Computed values

Task: estimate the r2SCAN+rVV10 result for C16H10N4O4 [P-1, No. 2].
Answer: electron DOS effective mass 9.2 m₀, conduction band effective density of states Nc at 300 K 7e+20 per cm³, energy offset of the second conduction band from the first 0.14 eV, effective mass (holes) 11 m₀, m*_DOS,h 6.4 m₀ and effective valence band density of states (300 K) 4.1e+20 per cm³

Q: What does r2SCAN+rVV10 give for AgMnSnTe3 [P21/m, No. 11]?
A: The Ag 4d partial density of states at the Fermi level per eV per Ag atom is 0.041, the Mn 3d partial density of states at the Fermi level per eV per Mn atom is 0.15, the Sn 5s partial density of states at the Fermi level per eV per Sn atom is 0.11, the Sn 5p partial density of states at the Fermi level per eV per Sn atom is 0.075, the Te 5s partial density of states at the Fermi level per eV per Te atom is 0.008 and the Te 5p partial density of states at the Fermi level per eV per Te atom is 0.34.

Task: estimate the r2SCAN result for ZrNb3O6 [R-3, No. 148] (at T = 600 K).
Answer: phononic part of the thermal conductivity 5.6 W/(m K), phonon thermal conductivity of the isotopically pure crystal 5.6 W/(m K), lattice thermal conductivity of a polycrystal with 100 nm grains 3.5 W/(m K), phonon thermal diffusivity 2.0 mm²/s, ρc_v 2.74 MJ/(m³ K) and heat-capacity-weighted anharmonic phonon linewidth as a percentage of frequency 2.3

Task: estimate the r2SCAN result for LaGeS3 [P21/c, No. 14].
Answer: mean La Bader volume 21.4 Å3, mean Ge Bader volume 13.7 Å3 and mean S Bader volume 28.5 Å3

Q: What does r2SCAN give for Sr2InRh3O8 [R3m, No. 160]?
A: The mean Sr Bader volume is 18.7 Å3, the mean In Bader volume is 12.8 Å3, the mean Rh Bader volume is 12.8 Å3 and the mean O Bader volume is 13.7 Å3.

Q: What does r2SCAN+rVV10 give for Sn5Se7 [C2/m] (remark: without LO-TO splitting)?
A: The highest-frequency Γ mode without LO–TO splitting is 194 cm^-1.

Q: What does r2SCAN give for Zr2NbSi2 [P4/mbm, No. 127]?
A: The ħω_p (intraband, unscreened) is 3.65 eV, the minimum Drude plasma frequency over polarization directions is 3.39 eV, the ħω of the lowest plasmon is 18.32 eV, the solar absorptivity of the opaque material is 46 %, the luminous transmittance of a 10 nm thick film is 27 % and the hyperbolic spectral bandwidth Δ(ħω) is 0.00 eV.

Task: estimate the r2SCAN result for the (100) surface plane of Tl2Cu(SeO4)2·6H2O [P21/c, No. 14] (top layer 2 O, then Tl, from the bulk band edges).
Answer: E_vac − E_VBM 6.1 eV

Task: estimate the HSE06+D3 result for C24H18N6 [P-1, No. 2] (at 0.5 GPa).
Answer: calculated smallest valence-to-conduction band gap at the same k-point 0.644 eV

Q: What does r2SCAN give for La3Mg2Ga [Cmmm]?
A: The shear modulus G is 22.0 GPa, the Young's modulus E is 55.6 GPa, the Poisson's ratio ν is 0.26, the volumetric mass density is 4.97 g/cc, the K is 39.2 GPa and the elastic anisotropy (universal index) is 1.9.

Q: What does r2SCAN+rVV10 give for a bilayer with PtO2 on top of CdPSe3?
A: The interlayer binding energy is 15.4 meV/Å², the interlayer distance is 3.03 Å and the interface dipole potential step is 0.189 eV.

Q: What does r2SCAN+rVV10 with HSE06 band edges give for the Na2O(111)/Cd(0001) interface?
A: The electron barrier height is 1.77 eV.

Q: What does r2SCAN+rVV10 give for 3R-niobium disulfide?
A: The dNN(Nb–S) is 2.48 Å.

Q: What does r2SCAN+rVV10 give for a neutral selenium vacancy defect in orthorhombic tin selenide [Pnma, No. 62] (μ_Se at the Se-rich limit)?
A: The unrelaxed E_form is 2.81 eV and the change in net magnetisation is 0.0 μ_B.

Q: What does r2SCAN+rVV10 give for C14H12ClNO2S [P-1]?
A: The dNN(H–O) is 1.00 Å, the dNN(H–N) is 1.02 Å, the dNN(C–H) is 1.08 Å, the dNN(C–O) is 1.24 Å, the nearest-neighbour C–C distance is 1.38 Å and the dNN(C–Cl) is 1.75 Å.

Task: estimate the r2SCAN result for the (110) surface plane of Er3Pd8Sb4 [Fm-3m, No. 225].
Answer: surface formation energy 1.1 J m⁻²